Simulation summary

When CdMgSe$_2$ [R3m] is calculated with PBEsol, the calculated bandgap is 1.25 eV.
We ran PBE on rock-salt SrTe [Fm-3m] and found that its Hill shear modulus is 20.33 GPa, its Hill Young's modulus E$_H$ is 50.43 GPa, its stiffness matrix element C11 is 75.23 GPa, its stiffness matrix element C12 is 10.98 GPa and its stiffness matrix element C44 is 14.83 GPa.